Computed values

Bi3ScSe2Te4 (Imm2, #44) by GGA-PBEsol -> unit-cell volume 583.4 Å³, number of formula units Z 2, volume per atom 29.17 Å³